Cs$_2$CoBr$_4$Cl$_2$ [Immm] by r2SCAN+U+rVV10 => 3d-projected local density of states at the Fermi level per eV per cobalt atom 0.15, 4p-projected local density of states at the Fermi level per eV per bromine atom 0.62, 3p-projected local density of states at the Fermi level per eV per chlorine atom 0.085
Ni$_3$PdPt$_3$ [R$\bar{3}$] by r2SCAN => 3d-projected local density of states at the Fermi level per eV per nickel atom 1.19, 4d-projected local density of states at the Fermi level per eV per palladium atom 0.70, 5d-projected local density of states at the Fermi level per eV per platinum atom 0.67
Pd8AlSb2 [Immm] by r2SCAN => 4d-projected local density of states at the Fermi level per eV per palladium atom 0.21, 3p-projected local density of states at the Fermi level per eV per aluminum atom 0.29, 5s-projected local density of states at the Fermi level per eV per antimony atom 0.058, 5p-projected local density of states at the Fermi level per eV per antimony atom 0.39
Ni3Zn2 [R-3m] by r2SCAN => 3d-projected local density of states at the Fermi level per eV per nickel atom 0.82, 3d-projected local density of states at the Fermi level per eV per zinc atom 0.013
ZnPt6Ba2B [R-3m, no. 166] by r2SCAN => 5d-projected local density of states at the Fermi level per eV per barium atom 0.22, 5d-projected local density of states at the Fermi level per eV per platinum atom 0.28, 3d-projected local density of states at the Fermi level per eV per zinc atom 0.024, 2p-projected local density of states at the Fermi level per eV per boron atom 0.50
Ti2PtGa [P4/mmm] by r2SCAN => 3d-projected local density of states at the Fermi level per eV per titanium atom 1.05, 5d-projected local density of states at the Fermi level per eV per platinum atom 0.33, 4s-projected local density of states at the Fermi level per eV per gallium atom 0.027, 4p-projected local density of states at the Fermi level per eV per gallium atom 0.20
La2AuTe4 [P21/m] by r2SCAN+rVV10 => 5d-projected local density of states at the Fermi level per eV per lanthanum atom 0.13, 4f-projected local density of states at the Fermi level per eV per lanthanum atom 0.041, 5d-projected local density of states at the Fermi level per eV per gold atom 0.032, 5s-projected local density of states at the Fermi level per eV per tellurium atom 0.005, 5p-projected local density of states at the Fermi level per eV per tellurium atom 0.098
Mo$_2$Mn$_3$Si [P6$_3$/mmc] by r2SCAN => 4d-projected local density of states at the Fermi level per eV per molybdenum atom 0.88, 3d-projected local density of states at the Fermi level per eV per manganese atom 0.74, 3p-projected local density of states at the Fermi level per eV per silicon atom 0.14